Simulation summary

Task: estimate the r²SCAN+rVV10 result for Y3As2Te (space group P-3m1).
Answer: plasma frequency 3.46 eV, rms Fermi velocity 7.21 ×10⁵ m/s, resistivity times mean free path 30.0 ×10⁻¹⁶ Ω m², lowest plasma frequency 2.15 eV, highest plasma frequency 3.95 eV and resistivity times mean free path along best axis 23.1 ×10⁻¹⁶ Ω m²

Q: What does DFT-HSE06 give for NiZnGe (nickel zinc germanide) (space group I4/mmm)?
A: The calculated band gap is 0.00 eV.

Q: What does DFT-r2SCAN give for the (100) surface of LiGaCl4 (space group P21/c) (ending in Cl over GaCl, from the bulk band edges)?
A: The surface electron affinity is 3.63 eV.

Q: What does r²SCAN+rVV10 with HSE06 band edges give for AlInAs₂(112) [zincblende (110)]/Y₂O₃(110)?
A: The valence offset (film less substrate) is 2.78 eV and the conduction offset (film less substrate) is -1.50 eV.

Task: estimate the vdW-DF-cx result for Zr6AuBi2 (space group P-62m) (remark: without LO-TO splitting).
Answer: highest zone-center phonon frequency 206 cm⁻¹

Task: estimate the DFT-r2SCAN result for Sr5ZnIn4 (space group P4/mmm).
Answer: calculated band gap 0.00 eV

Q: What does DFT (LDA) give for UCr2 (space group Imma)?
A: The density of states within about 0.2 eV of the Fermi level is 1.558 states/eV per atom.

Q: What does DFT-r2SCAN give for Hf3SnO8 (space group I-42m) (+3.6% biaxial strain in the (001) plane)?
A: The volume is 11.8 Å³ per atom.

Task: estimate the DFT-r2SCAN result for intermetallic ScMgIrZn (space group F4̄3m).
Answer: states at the Fermi level 0.52 per eV per atom

Task: estimate the r²SCAN+U shifted to the HSE06 gap result for CsNiAsO4 (space group R-3).
Answer: refractive index at long wavelengths 1.74, electronic permittivity 3.04, refractive index at 589 nm 1.77, birefringence at long wavelengths 0.021, birefringence at 589 nm 0.023 and Abbe number 42

Q: What does DFT-r2SCAN give for Cs3SbCl2F6 (space group C2/m)?
A: The energy above hull is 56 meV/atom, the cohesive energy is 3.60 eV/atom, the density is 3.29 g/cm³ and the formation energy with spin-orbit coupling is -2.557 eV/atom.

Q: What does DFT-r2SCAN give for D024 DyAl₃?
A: The phonon energy below which half of the resistivity at 77 K lies is 15 meV.

Task: estimate the DFT-r2SCAN result for LaMgCuP₂ (lanthanum magnesium copper phosphide) (space group P3m1) (at 300 K).
Answer: median speed (heat carriers along the best direction) 1.8 km/s and median lifetime (heat carriers along the best direction) 4.3 ps

Task: estimate the r²SCAN+rVV10 result for SrAgP(101̄0) covered by hexagonal MoTe₂(0001).
Answer: work of separation 0.40 J/m², shortest distance across 2.88 Å and interface dipole 0.44 eV

Task: estimate the DFT-r2SCAN result for Cu₃GaTe₄ (copper gallium telluride) (space group Pmn2₁).
Answer: spin polarisation of the current, negative for the minority spin 0.00 %, lowest plasma frequency of any direction 2.78 eV, highest plasma frequency of any direction 3.24 eV, resistivity times mean free path 22.7 10⁻¹⁶ Ω m², resistivity times mean free path, along the best axis 19.9 10⁻¹⁶ Ω m² and resistivity times mean free path, along the worst axis 28.5 10⁻¹⁶ Ω m²

Q: What does PET-OMat-S (machine-learned potential) give for the (010) surface of W2MoVO8 (space group Cmmm) (6.8 Å film)?
A: The surface energy is 0.87 J/m².

Task: estimate the DFT-r2SCAN result for Cu₂CdSiTeSe₃ (space group Cm).
Answer: electron Frohlich coupling 0.202, electron polaron binding 4.7 meV, electron polaron mass 0.11 m_e, hole Frohlich coupling 0.466, hole polaron binding 11 meV and mean longitudinal polar phonon 23 meV

Task: estimate the r²SCAN+rVV10 result for intermetallic InGa (space group P4/mmm).
Answer: net magnetic moment 0.00 μB per atom

Q: What does DFT-r2SCAN give for Zn₃PtO₅ (zinc platinum oxide) (space group Pmn2₁)?
A: The density is 7.56 g/cm³, the energy above competing phases is 24 meV/atom and the cohesive energy is 4.00 eV/atom.

Q: What does DFT-r2SCAN give for a (110)-oriented surface of intermetallic V₅Mo₄Rh (space group P4/mmm) (8.6 Å film)?
A: The work function is 4.68 eV.

Task: estimate the DFT-r2SCAN result for intermetallic MgCoIrAl (space group F4̄3m).
Answer: calculated band gap 0.00 eV

Q: What does r²SCAN+U give for Ac₂NiSnO₆ (actinium nickel tin oxide) (space group P2₁/c)?
A: The mean Bader charge (Ni) is 1.34 e, the mean Bader charge (Ac) is 2.28 e, the mean Bader charge (Sn) is 2.50 e and the mean Bader charge (O) is -1.40 e.

Q: What does HSE03 give for intermetallic GdInAl₃ (space group I4mm) (remark: not the ground state)?
A: The calculated band gap is 0.00 eV.

Task: estimate the DFT-r2SCAN result for intermetallic BaIrIn₂ (space group Cmcm).
Answer: field gradient Vzz (Ba) 10.0 ×10²¹ V/m², field gradient's asymmetry (Ba) 0.87, quadrupole coupling size (Ba) 57.1 MHz, highest NQR line (Ba) 31.9 MHz, field gradient Vzz (In) 11.3 ×10²¹ V/m² and field gradient's asymmetry (In) 0.01